First-principles data

Task: estimate the DFT (r2SCAN) result for K4(O2)6Cl [Im-3, no. 204].
Answer: density-of-states mass of conduction electrons 2.1 m0, conduction-band effective DOS at 300 K 7.4e+19 cm^-3, ΔE to next CB (same spin) 0.10 eV, absolute energy difference between the majority- and minority-spin conduction band edges 0.09 eV, hole mass 5.4 m0 and hole density-of-states effective mass 4.7 m0

Q: What does r2SCAN+rVV10 give for C18H16CdN14O2 [P-1, no. 2]?
A: The density-of-states mass of conduction electrons is 8.5 m0, the conduction-band effective DOS at 300 K is 6.3e+20 cm^-3, the spacing of the two lowest CBs is 0.05 eV, the hole mass is 7.8 m0, the hole density-of-states effective mass is 7.3 m0 and the effective DOS Nv (T = 300 K) is 5e+20 cm^-3.

Task: estimate the DFT (r2SCAN) result for Ba4CaF10 [I4/m].
Answer: density-of-states mass of conduction electrons 0.55 m0, conduction-band effective DOS at 300 K 1e+19 cm^-3, spacing of the two lowest CBs 0.48 eV, hole mass 11 m0, hole density-of-states effective mass 20 m0 and effective DOS Nv (T = 300 K) 2.3e+21 cm^-3

Task: estimate the r2SCAN+rVV10 result for Rb2PuI2Br4 [C2/m].
Answer: density-of-states mass of conduction electrons 8.3 m0, conduction-band effective DOS at 300 K 6e+20 cm^-3, ΔE to next CB (same spin) 0.22 eV, hole mass 2.7 m0, hole density-of-states effective mass 3.8 m0 and effective DOS Nv (T = 300 K) 1.9e+20 cm^-3